Simulation summary

strontium iron oxide Sr2FeO3 (Immm)
functional: GGA-PBEsol
remark: other calculations of this phase find no net moment
net moment: 2.55 μB per formula unit

intermetallic MgAl2 (I4/mmm)
functional: GGA-PBEsol
net moment: 0.00 μB per formula unit

Y3ThBi4 (Cmmm)
functional: r2SCAN+rVV10
net moment: 0.00 μB per formula unit

barium cadmium tin phosphide BaCd3Sn4P8 (P-4)
functional: r2SCAN meta-GGA
net moment: 0.00 μB per formula unit

intermetallic Sc2Ni (Fd-3m)
functional: r2SCAN meta-GGA
net moment: 0.00 μB per formula unit

Mg12Cd5InSe6S12 (Cm)
functional: HSEsol
net moment: 0.00 μB per formula unit

La2CuSi2 (Cmcm)
functional: r2SCAN meta-GGA
net moment: 0.6 μB per formula unit

intermetallic BaMg2Au3 (P6/mmm)
functional: r2SCAN meta-GGA
net moment: 0.00 μB per formula unit

barium zinc fluoride BaZnF4 (I41/a)
functional: r2SCAN meta-GGA
net moment: 0.00 μB per formula unit

lanthanum cobalt antimonide LaCoSb2 (I4/mmm)
functional: r2SCAN meta-GGA
net moment: 0.00 μB per formula unit

tungsten silicide W7Si3 (I422)
functional: r2SCAN meta-GGA
net moment: 0.00 μB per formula unit

NbZrSrBaO6 (F-43m)
functional: HSE06 hybrid DFT
net moment: 0.5 μB per formula unit

Ruddlesden–Popper Co2La3O7
functional: GGA-PBEsol
remark: doubtful; another spin order may be lower
net moment: 2.57 μB per formula unit

V4Mo2O13 (P1)
functional: r2SCAN+U
remark: the magnetic order is undecided
net moment: 6.00 μB per formula unit

manganese iron cobalt boride MnFe2CoB4 (Pm)
functional: r2SCAN meta-GGA
net moment: 0.00 μB per formula unit

double perovskite OsCrCa2O6
functional: GGA-PBE
net moment: 0.00 μB per formula unit

GaAl3Sb4 (I-42m)
functional: r2SCAN+rVV10
net moment: 0.00 μB per formula unit

silver titanium sulfide AgTiS2 (P63/mmc)
functional: GGA-PBEsol
net moment: 0.00 μB per formula unit

Ag4Se (P-3m1)
functional: r2SCAN+rVV10
net moment: 0.00 μB per formula unit

Pd4CoNi (P4/nmm)
functional: DFT-LDA
remark: another spin order may be lower
net moment: 4.03 μB per formula unit

Fe2Co2Si (R-3m)
functional: HSE03
net moment: 8.62 μB per formula unit

In3O5 (P-1)
functional: r2SCAN meta-GGA
net moment: 0.00 μB per formula unit

Tl2ZrB2O6 (R-3m)
functional: r2SCAN meta-GGA
net moment: 0.00 μB per formula unit

PbRhF6 (R-3)
functional: DFT-LDA
remark: another spin order may be lower
net moment: 0.94 μB per formula unit